First-principles data

Compound & Space group & Functional & Result \\
\hline
rhombohedral Ba$_2$La$_2$CoTe$_2$O$_{12}$ & R-3 & r²SCAN+U & EFG V$_{zz}$ (Ba) 7.15 ×10²¹ V/m²; asymmetry parameter of the electric field gradient at Ba 0.00; abs(C$_Q$) for Ba 40.8 MHz; maximum barium nuclear quadrupole resonance (NQR) frequency 20.4 MHz; EFG V$_{zz}$ (La) -3.29 ×10²¹ V/m²; asymmetry parameter of the electric field gradient at La 0.00 \\
V4RuGa & P4/mmm & r²SCAN & B$_0$ 186 GPa \\
CaCo2Si2 & I4/mmm & LDA & atomic volume 14 Å^3/atom \\
tetragonal AgMg$_2$AlS$_4$ & I-42m & r²SCAN & position of the strongest Raman peak 253 cm-1; strongest Raman peak area as % of total spectral area 25; Raman efficiency dS/dΩ of the most intense line 97 ×10⁻⁹ per cm per sr; total Raman scattering efficiency S 380 ×10⁻⁹ per cm per sr; directionally averaged high-frequency permittivity 4.44 \\